DFT results

Within LDA, ZnSe (P6₃/mmc) is found to have a volume of the unit cell of 71.49 Å³ and a number of atoms in the cell of 4. Pt₅InP (P4/mmm) was studied in PBEsol, where its conventional cell volume equals 108.7 Å³ and its number of formula units Z equals 1. Ca₃WN₄ (Pmn2₁) was studied in r2SCAN, where its volume of the unit cell equals 263.4 Å³, its number of formula units Z equals 2 and its volume per atom equals 16.46 Å³. TiW₈ (I4/mmm) was studied in EAM (force field), where its volume of the unit cell equals 288.2 Å³ and its number of formula units Z equals 2. Within SCAN, CrRuB₄ (Pmma) is found to have a unit cell volume (Z = 2) of 99.84 Å³. Within r2SCAN, ZrZnSi (P6̄m2) is found to have a unit cell volume (3 atoms) of 49.75 Å³. Zr₂Ni₁₂GaSn₁₁ (P6̄m2) was studied in PBE, where its conventional cell volume equals 424.8 Å³, its number of atoms in the cell equals 26 and its volume per atom equals 16.34 Å³. Within r²SCAN-L, Na₂CdGe₂Se₆ (Cc) is found to have a unit cell volume of 1225 Å³, a number of formula units Z of 4 and a volume per atom of 27.84 Å³. Within r2SCAN, LaLu(BO₃)₂ (P2₁/m) is found to have a conventional cell volume (Z = 2) of 233.4 Å³. Na3Co2FeO6 (C2/m) was studied in r2SCAN, where its unit-cell volume equals 232.6 Å³ and its number of atoms in the cell equals 24. Within r2SCAN, CuRhSe2 (P3m1) is found to have a unit cell volume of 74.96 Å³ and a number of formula units Z of 1. Within vdW-DF2, InGa₃Sb₂As₂ (R3m) is found to have a unit cell volume (hexagonal axes) of 747.5 Å³ and a number of formula units Z of 3.